DFT results

| crystal | functional | result |
|---|---|---|
| Pt2Sn3 IMC | r²SCAN | relative volume change upon formation from the pure elements -4.70 %; heat of formation (ΔH_form) -283.5 kJ/mol; reaction energy for formation from competing phases -3.10 kJ/mol; Young modulus 96.5 GPa; bulk modulus (K) 119 GPa; shear modulus of elasticity 35 GPa |
| Cu3Sn with Zn on 6 of 30 Cu sites and In on 5 of 10 Sn sites | r²SCAN | relative volume change upon formation from the pure elements -8.31 %; heat of formation (ΔH_form) -0.00938 eV/atom; reaction energy for formation from competing phases 0.052 eV/atom |